Simulation summary

r2SCAN+rVV10 run on TlGa2I3 in #11, (011) facet finished: surface energy = 0.24 J/m2
r²SCAN run on La2Ti4O11 in #15, at 600 K finished: frequency below which heat is carried in 100 nm grains (50%) = 58 cm-1, frequency below which heat is carried in 100 nm grains (90%) = 336 cm-1
r2SCAN+rVV10 run on Ca5Bi2Sb2 in Cmce finished: nearest neighbours (Sb–Sb) = 2.90 Å, nearest neighbours (Ca–Bi) = 3.21 Å
r2SCAN+U and HSE06 run on Pb2NiWO6 in Fm-3m (remark: has imaginary modes) finished: electronic permittivity = 6.00, refractive index = 2.45, birefringence = 0.000, reflectance below the gap = 0.177, electronic polarisability = 18.8 Å³ per formula unit, highest polar longitudinal frequency = 713 cm-1
r²SCAN run on RuNi3Al4 in P4/mmm finished: lowest optical phonon at the zone centre (negative if imaginary) = 112.8 cm⁻¹
r²SCAN run on BaLaFe2O6 in #123 finished: formation energy = -2.51 eV/atom
r²SCAN run on La2MgZr in #123 finished: width of hyperbolic range = 0.00 eV, mean interband ε2 from 800 to 2500 nm = 50
r2SCAN+rVV10 run on LiOH(001) (P4/nmm) on HfS3(001) (P21/m) finished: work of separation = 0.246 J/m², shortest distance across = 2.67 Å, interface dipole = -0.307 eV